Simulation summary

Within HSE06 hybrid DFT, Mg2Zn2SSe3 (P3m1) is found to have a unit cell volume (8 atoms) of 191.1 Å³.